Simulation summary

## F-43m SiGe(110) grown on I4_1/amd HfSiO4(101)
r²SCAN+rVV10 results
work of separation (WoS): 0.77 J/m²
shortest nearest-neighbor distance across the interface: 1.76 Å
interfacial dipole energy: 0.93 eV

## a-ZrO2 with a crystalline Mo3HfN4 overlayer, with 2 O/nm² at the interface
r²SCAN results
remark: a learned potential made the glass
vacuum work function of the separated metal slab: 5.182 eV
work per unit area to separate the interface without relaxation: 4.237 J/m²

## InGeSe in R-3m
HSE06 + spin-orbit coupling results
intrinsic charge-carrier density (n_i, 600 K): 6.2e+15 per cm³
intrinsic charge-carrier density (n_i, 900 K): 1.3e+17 per cm³

## TaPd2Ni in I4/mmm
BEEF-vdW results
mean atomic volume: 15 Å³/atom

## Bi3Pt2 in R-3c
r²SCAN+rVV10 results
electronic DOS at the Fermi energy: 0.42 per eV per atom

## C24H22CuN4O10S2 in P-1
r²SCAN+rVV10 results
absolute value of eQV_zz/h at the sulfur nucleus: 0.581 MHz
highest ν_NQR(S): 0.293 MHz

## MgScRuCu in F-43m
LDA (VWN) results
mean density of states in a window of roughly ±0.2 eV centred on E_F: 0.323 states/eV per atom
mean magnitude of the group velocity on the Fermi surface: 3.931 10⁵ m/s

## Ca2La6N9Ni3Y in C2/m, double counting: fixed, bands: pbesol, kelvin: 600
PBEsol+DMFT at 600 K with a fixed double counting results
magnetic-ion contribution to the states at the poorer edge of the DMFT gap (0 if there is no gap or a wide band sets it): 0.00 %

## Cl6Cs2PuRb in P2_1/c
r²SCAN+rVV10 results
calculated VBM–CBM gap: 1.1 eV

## HfTiGe4 in Amm2, (010) surface, 5.6 Å film
r²SCAN results
mean density of states in a window of roughly ±0.2 eV centred on E_F: 0.637 states/eV per atom

## Ag3In2ScTe6 in C2
r²SCAN results
hole eff. mass (directional harmonic avg.): 0.452 mₑ

## β-Al0.25In0.5Ga1.25O3/β-Al0.75In0.5Ga0.75O3, (010) orientation, at the in-plane lattice constant of β-Ga2O3
a dielectric-dependent hybrid + spin-orbit coupling results
remark: this method failed a lab check: barrier for holes
valence band step from β-Al0.75In0.5Ga0.75O3 to β-Al0.25In0.5Ga1.25O3: 0.0944 eV

## CdZnS2 in I-42d
HSE06 results
calculated E_g^dir: 2.60 eV
calculated band-gap energy (incl. SOC): 2.59 eV

## Pt2CuSn4 in R-3m
r²SCAN results
unscreened Drude plasma energy: 5.91 eV
smallest principal Drude plasma energy ħω_p: 4.58 eV
position of the lowest plasmon resonance: 14.60 eV
−ε′/ε″ (633 nm): 0.50
solar absorptivity of the opaque material: 32 %
visible light transmittance of a 10 nm film: 26 %

## La4PSb2Te in P2/m
r²SCAN+rVV10 results
stiffness coefficient c11: 109 GPa
stiffness coefficient c12: 33.3 GPa
stiffness coefficient c13: 47.8 GPa
stiffness coefficient c22: 109 GPa
stiffness coefficient c23: 48.1 GPa
stiffness coefficient c33: 94.9 GPa

## O7Pa2Rb2Sr in I4/mmm
r²SCAN + spin-orbit coupling results
r2SCAN band gap with spin-orbit coupling: 3.09 eV

## AcSe4Tl2Y in P2/m
r²SCAN+rVV10 results
distance to the convex hull: 37 meV per atom
cohesive energy E_c: 4.56 eV/atom
crystallographic density D_x: 6.92 g/cc
E_form (SOC): -1.563 eV/atom

## AsHO3 in P2_1/c
Boltzmann equation in the hybrid HSE06+D3 results
remark: relaxed again to an a axis 12% shorter than its try's
max-to-min anisotropy ratio of the phonon thermal conductivity at 300 K from HSE06 BTE calculations: 10.35
coherence (tunnelling) conductivity normalised to total κ_L at 300 K (HSE06 + BTE): 5.00 %
avg. phonon linewidth/frequency (300 K, BTE, HSE06): 3.70 %
phonon thermal conductivity κ_ph in the direction where it is lowest, from the Boltzmann equation with HSE06 at 300 K: 1.54 W/m·K
HSE06 lattice thermal conductivity κ_lat at 300 K, averaged over x, y and z: 6.69 W/m·K

## BaK5NbP4 in Cc
r²SCAN+rVV10 results
electron DOS effective mass: 4.2 mₑ
electron effective density of states (Nc) at 300 K: 2.2e+20 per cm³
energy offset of the second conduction band from the first: 0.13 eV
m_h: 3.9 mₑ
density of states effective mass of holes: 2.7 mₑ
effective valence band density of states (300 K): 1.1e+20 per cm³

## Eu2(C4O4)2(C2O4)·4H2O in P21/c
r²SCAN+rVV10 results
effective mass of holes in the b direction: 13 mₑ
m_h* (13° from c*): 13 mₑ
m* of holes at 13° from the a-axis: 16 mₑ

## LiNpSe4Tl2 in P2/m
r²SCAN+rVV10 results
distance to the convex hull: 75 meV per atom
cohesive energy E_c: 3.76 eV/atom
crystallographic density D_x: 7.52 g/cc
E_form (SOC): -0.978 eV/atom

## BEuRu in P4/nmm
r²SCAN+rVV10 results
net magnetization: 1.48 T
spin polarization P at the Fermi energy: 32 %

## Fe5Mn2 in P-1
PET-OMat-S (machine-learned potential) results
heat of formation: 0.1 eV/atom

## MnNb2O6 in Pbcn, at 600 K
r²SCAN+U results
cubic-to-harmonic force ratio in percent at classical thermal displacements: 21
percentage contribution of four-phonon processes to the scattering of heat-carrying phonons: 8
coherence contribution to lattice thermal conductivity in percent: 29